Computed values

Within r²SCAN, Nb₃Mo₄ (#148) is found to have an absorption cross section per particle volume (C_abs/V) for a small sphere immersed in water, 400 to 700 nm of 11 μm²/μm³ and an absorption cross section per particle volume (C_abs/V) for a small sphere immersed in water, 700 to 1350 nm of 3.7 μm²/μm³.